Ba3HfTa2Se9 [P6_3/mmc, hexagonal] by r2SCAN+U → ΔH_f -1.61 eV per atom
InAl2N3 [Cmc2_1, orthorhombic] by r2SCAN → ΔH_f -1.11 eV per atom
Ce3Ga [Pm-3m, cubic] by r2SCAN → ΔH_f -0.33 eV per atom
WNi6Sb [Pmm2, orthorhombic] by r2SCAN → ΔH_f -0.04 eV per atom
Sc6As3SeS2 [C2/m, monoclinic] by r2SCAN → ΔH_f -1.83 eV per atom
Mg7ZnO8 [R-3m] by r2SCAN → ΔH_f -2.86 eV per atom
CsBaPuCl6 [P-31c, trigonal] by r2SCAN+rVV10 → ΔH_f -2.57 eV per atom
CsLiZnPo2 [I-4m2] by r2SCAN+rVV10 → ΔH_f -0.85 eV per atom
InAsTe3 [P2_1/m, monoclinic] by r2SCANh → ΔH_f -0.20 eV per atom
Li2CaAsP [Cm, monoclinic] by r2SCAN → ΔH_f -0.96 eV per atom
Hf3In [P6_3/mmc, hexagonal] by optB86b-vdW → ΔH_f -0.14 eV per atom
Ir2ZnGa [P4/mmm, tetragonal] by optB86b-vdW → ΔH_f -0.33 eV per atom